Computed values

## (010) CaH₂PbO₂Br₂ surface (space group Cm, no. 8), 7.8 Å film
r²SCAN+rVV10 results
surface electron affinity (EA): 2.29 eV

## (110) VO₂ surface (space group Pca2₁, no. 29), outermost layer O, subsurface V, from the bulk band edges
r²SCAN+U results
surface electron affinity (EA): 5.00 eV

## (210) luzonite-type In₀.₇₅Ga₀.₂₅As surface (space group P4̄3m, no. 215), outermost layer As, subsurface InGa, from the bulk band edges
HSE06 results
surface electron affinity (EA): 4.42 eV

## (011̄2) Ca₂Zr₇O₁₆ surface (space group R3̄, no. 148), outermost layer O, subsurface O and Zr, from the bulk band edges
r²SCAN results
surface electron affinity (EA): 1.82 eV

## YCu2O4 (space group I41/a), (101) surface, ending in O over O and 3 Cu, from the bulk band edges
r²SCAN results
surface electron affinity (EA): 6.41 eV

## (100) Ag₂SnTeSe₂ surface (space group Cmc2₁, no. 36), outermost layer AgSe, subsurface SnTe, from the bulk band edges
HSE06 results
surface electron affinity (EA): 4.80 eV

## tetragonal LaOF (space group P4/nmm), (101) surface, ending in OF over La, from the bulk band edges
HSE06 results
surface electron affinity (EA): 0.27 eV

## In₂Te₃ (space group C2/m, no. 12), sheet, 1 layer
HISS results
surface electron affinity (EA): 3.87 eV